DFT results

hexagonal ZnS by PBEsol => cell volume V 76.66 Å³, number of formula units Z 2
VNbO4 (space group I-4m2) by PBEsol => volume of the unit cell (Z = 2) 143.4 Å³, volume per atom 11.95 Å³